Sn2PtFeNb2 (I-42d) / r2SCAN / unit cell volume: 453.5 Å³ / number of formula units Z: 4
Ac2MgZrO6 (P21/c) / PBEsol / unit cell volume (Z = 2): 271.6 Å³
Be2CdO3 (Pca2_1) / r2SCAN / unit cell volume: 647.3 Å³ / number of atoms in the cell: 72
uvarovite garnet Cr2Ca3Si3O12 / BEEF-vdW / unit cell volume (160 atoms): 1792 Å³ / volume per atom: 11.20 Å³